{"formula": "chalcopyrite CuBS2", "xc": "a fit to the RPA's screening (on r2SCAN's bands)", "screening wave vector [Å⁻¹]": 1.39}
{"formula": "O28 S8 Si1 Sr2", "sg": "No. 14", "xc": "DFT (r2SCAN)", "Bader partial charge averaged over Sr sites [e]": 1.77, "Bader partial charge averaged over Si sites [e]": 3.37, "Bader partial charge averaged over S sites [e]": 4.01, "Bader partial charge averaged over O sites [e]": -1.39}
{"formula": "C3 N6 Y2", "sg": "No. 12", "xc": "DFT (PBEsol)", "conduction-band effective mass [m₀]": 0.78}
{"formula": "Cu11 La3", "sg": "No. 71", "xc": "DFT (r2SCAN)", "lanthanum 5d occupation number per atom": 2.6, "centroid of the occupied La 5d PDOS (EF = 0) [eV]": -2.60, "lanthanum 4f occupation number per atom": 0.2, "centroid of the occupied La 4f PDOS (EF = 0) [eV]": -2.15, "copper 3d occupation number per atom": 9.7, "centroid of the occupied Cu 3d PDOS (EF = 0) [eV]": -3.10}
{"formula": "Ga1 P1 S1 Zn1", "sg": "No. 160", "case": "temperature: 300, grain: 20", "xc": "Boltzmann equation in r2SCAN", "average κL at 300 K (BTE, r2SCAN) [W m-1 K-1]": 30.63, "lowest directional κL at 300 K (r2SCAN, phonon BTE) [W m-1 K-1]": 29.70, "max/min LTC anisotropy at 300 K (DFT-r2SCAN + BTE)": 1.09, "average frequency-normalised phonon linewidth at 300 K (Boltzmann transport, r2SCAN) [%]": 1.21, "fraction of the phonon thermal conductivity carried by interband tunneling at 300 K (r2SCAN BTE) [%]": 0.34, "direction-averaged κL (r2SCAN, 300 K, 20 nm grains) [W m-1 K-1]": 4.43}
{"formula": "Sb1 Sc1 Zr1", "sg": "No. 139", "xc": "DFT (r2SCAN)", "remark": "metallic, and in good metals electrons carry most of the heat", "K/G": 2.09, "longitudinal wave velocity [km/s]": 4.76, "shear sound velocity [km/s]": 2.57, "average speed of sound [km/s]": 2.87, "Debye temperature θD [K]": 300, "minimum lattice thermal conductivity κ_min [W m-1 K-1]": 0.68}
{"formula": "Mn3 Ti3 V2", "sg": "No. 160", "xc": "DFT (r2SCAN)", "rigidity modulus [GPa]": 57, "elastic modulus [GPa]": 143}
{"formula": "F6 Hf1 Mg1(100) surface", "sg": "No. 225", "xc": "DFT (r2SCAN)", "remark": "may be polar", "γ_surf [J/m^2]": 2.06}
{"formula": "Ca1 In2 O4", "sg": "No. 227", "xc": "DFT (r2SCAN)", "wavenumber of the lowest-lying optical phonon at the Brillouin zone centre (negative if imaginary) [cm-1]": 94.32}
{"formula": "MnNb2O6", "sg": "C2/m", "xc": "r2SCAN+U", "second-order elastic constant C44 [GPa]": 33.9, "second-order elastic constant C55 [GPa]": 67.1, "second-order elastic constant C66 [GPa]": 41.6, "second-order elastic constant C15 [GPa]": 18.0, "second-order elastic constant C25 [GPa]": -11.5, "second-order elastic constant C35 [GPa]": -3.3}
{"formula": "Lu5Ga3O", "sg": "I4/mcm", "xc": "DFT (r2SCAN)", "N(EF) [per eV per atom]": 0.13}
{"formula": "Pb1 Pd7", "sg": "No. 225", "case": "at 4 GPa", "xc": "CHGNet 0.3.0 (machine-learned potential)", "volume per atom [Å^3/atom]": 15.9}